Simulation summary

Q: What does r2SCAN+rVV10 give for ThNBr (P4/nmm)?
A: The vibrational entropy at 50 K is 12.3 J/(mol K), the vibrational entropy at 100 K is 35.1 J/(mol K), the vibrational entropy at 200 K is 69.3 J/(mol K), the vibrational entropy at 298 K is 93.9 J/(mol K), the vibrational entropy at 600 K is 141.9 J/(mol K) and the vibrational entropy at 1000 K is 179.1 J/(mol K).

Task: estimate the r2SCAN meta-GGA result for Y2Pt3Cu (P63/mmc).
Answer: E_hull 24 meV atom⁻¹, cohesive energy (E_coh) 5.90 eV per atom, D(EF) 0.39 per eV per atom, bare electronic specific heat coefficient γ 5.52 mJ/(mol K²), ρ_calc 12.66 g/cc and energy of formation including the spin-orbit interaction -1.021 eV per atom